Computed values

rhombohedral TcEu3O6 in R-3 by r2SCAN → cell volume per atom 14.9 A^3/atom
orthorhombic Ba2BN2F in Pnma, N-on-F antisite (NF) by r2SCAN with HSE06 band edges → (0/-) charge transition level above the VBM 1.07 eV, (0/-) charge transition level below the CBM 2.62 eV, (-/2-) charge transition level above the VBM 2.22 eV, (-/2-) charge transition level below the CBM 1.47 eV
La2MgCoZn in P4/mmm by r2SCAN → intensity reflection coefficient at 450 nm 50 %, intensity reflection coefficient at 550 nm 53 %, intensity reflection coefficient at 633 nm 58 %, intensity reflection coefficient at 650 nm 60 %
VS in Cmcm, S 2p core level, reference: 2H-TaS2, in space group 194 by r2SCAN → core-electron binding energy (CEBE) measured from the VB top 162.21 eV, core-electron binding energy shift (ΔCEBE) 1.40 eV, initial-state contribution to the core-level shift 0.83 eV, screening correction to the initial-state core-level shift 0.56 eV